{"compound": "PbSb2O6", "space_group": "P-31m", "method": "r²SCAN", "cell volume V (9 atoms) [Å³]": 132.4, "volume per atom [Å³]": 14.71}